First-principles data

BaGeOF4 (Pbcm), at 600 K | r2SCAN | κL along a 0.92 W m⁻¹ K⁻¹ | κ_lat (b axis) 1.2 W m⁻¹ K⁻¹ | LTC along the c-axis 2.2 W m⁻¹ K⁻¹
vanadium antimonate (P21/c), at 600 K | r2SCAN | lattice thermal conductivity (kL) 13 W m⁻¹ K⁻¹ | κL (isotopically pure) 13 W m⁻¹ K⁻¹ | κ_lat (grain size 100 nm) 8.6 W m⁻¹ K⁻¹ | lattice contribution to the thermal diffusivity 3.7 mm²/s | isochoric volumetric heat capacity 3.44 MJ/(m³ K) | specific-heat-weighted anharmonic phonon linewidth in percent of frequency 1.8
Ca3AsBr3 (Pm-3m), at 300 K | r²SCAN+rVV10 | lattice thermal conductivity (kL) 2.4 W m⁻¹ K⁻¹ | κL (isotopically pure) 2.4 W m⁻¹ K⁻¹ | κ_lat (grain size 100 nm) 2.1 W m⁻¹ K⁻¹ | lattice contribution to the thermal diffusivity 1.8 mm²/s | isochoric volumetric heat capacity 1.36 MJ/(m³ K) | specific-heat-weighted anharmonic phonon linewidth in percent of frequency 3.8
Lu2CAt2 (P-3m1), at 600 K | r²SCAN+rVV10 | κL along a 2.2 W m⁻¹ K⁻¹ | κ_lat (b axis) 2.2 W m⁻¹ K⁻¹ | LTC along the c-axis 0.42 W m⁻¹ K⁻¹
barium iron ruthenium oxide (Ba4FeRuO8) (Cmmm), at 600 K | r²SCAN+U | κL along a 2.8 W m⁻¹ K⁻¹ | κ_lat (b axis) 2.2 W m⁻¹ K⁻¹ | LTC along the c-axis 2.8 W m⁻¹ K⁻¹
MnSnGeO6 (P42nm), at 300 K | r²SCAN+U | κL along a 21 W m⁻¹ K⁻¹ | κ_lat (b axis) 21 W m⁻¹ K⁻¹ | LTC along the c-axis 26 W m⁻¹ K⁻¹
bismuth iron indium oxide (Bi2FeInO6) (R3), at 300 K | r²SCAN+U | κL along a 3.0 W m⁻¹ K⁻¹ | κ_lat (b axis) 3.0 W m⁻¹ K⁻¹ | LTC along the c-axis 2.9 W m⁻¹ K⁻¹
barium copper uranium oxide (Ba2CuUO6) (I4/m), at 300 K | r2SCAN | lattice thermal conductivity (kL) 2.1 W m⁻¹ K⁻¹ | κL (isotopically pure) 2.1 W m⁻¹ K⁻¹ | κ_lat (grain size 100 nm) 2.0 W m⁻¹ K⁻¹ | lattice contribution to the thermal diffusivity 0.90 mm²/s | isochoric volumetric heat capacity 2.37 MJ/(m³ K) | specific-heat-weighted anharmonic phonon linewidth in percent of frequency 3.9
strontium manganese iron oxide (Sr3Mn2FeO9) (P-3m1), at 300 K | r²SCAN+U (remark: metallic, and in good metals electrons carry most of the heat; the lattice part leaves out scattering by electrons, so may be too high) | lattice thermal conductivity (kL) 5.9 W m⁻¹ K⁻¹ | κL (isotopically pure) 6.0 W m⁻¹ K⁻¹ | κ_lat (grain size 100 nm) 4.7 W m⁻¹ K⁻¹ | lattice contribution to the thermal diffusivity 2.0 mm²/s | isochoric volumetric heat capacity 2.97 MJ/(m³ K) | specific-heat-weighted anharmonic phonon linewidth in percent of frequency 2.6
YTiSi2O7 (C2), at 300 K | r²SCAN+U | lattice thermal conductivity (kL) 7.1 W m⁻¹ K⁻¹ | κL (isotopically pure) 7.2 W m⁻¹ K⁻¹ | κ_lat (grain size 100 nm) 4.8 W m⁻¹ K⁻¹ | lattice contribution to the thermal diffusivity 3.1 mm²/s | isochoric volumetric heat capacity 2.34 MJ/(m³ K) | specific-heat-weighted anharmonic phonon linewidth in percent of frequency 1.6
calcium indium phosphide (CaIn2P2) (P63/mmc), at 600 K | r2SCAN | κL along a 3.0 W m⁻¹ K⁻¹ | κ_lat (b axis) 3.0 W m⁻¹ K⁻¹ | LTC along the c-axis 2.6 W m⁻¹ K⁻¹
Ca2PbSi3O9 (P-1), at 300 K | r2SCAN | κL along a 1.9 W m⁻¹ K⁻¹ | κ_lat (b axis) 1.9 W m⁻¹ K⁻¹ | LTC along the c-axis 1.6 W m⁻¹ K⁻¹